Calculated properties

Cs₂BaThS₄ [No. 10]
functional: r²SCAN+rVV10
hole mass (along b): 1.0 m_e
hole mass (at 2° from the normal to the bc plane): 1.1 m_e
hole mass (at 2° from c): 1.9 m_e

cesium iodate [No. 160]
functional: r2SCAN
mean phonon frequency (Cs): 63 cm-1
mean phonon frequency (I): 188 cm-1
mean phonon frequency (O): 372 cm-1